Simulation summary

Crystal, Space group, Theory, Result
CeYO2Se, Cm, DFT-r2SCAN, hole effective mass along c 27 m₀
CaMg3O4, Pmmm, DFT-r2SCAN, hole effective mass along c 1.3 m₀; hole effective mass along the b axis 1.6 m₀; effective mass of holes in the a direction 3.6 m₀
Zn3Ga2Se6, R3, DFT-r2SCAN, effective mass of holes in the a–b plane 2.9 m₀; hole effective mass along c 0.38 m₀
AgTeO3, P21/c, DFT-r2SCAN, hole effective mass at 4° from [101] 5.5 m₀; hole effective mass along the b axis 6.3 m₀; mh at 21° to [100] 7.1 m₀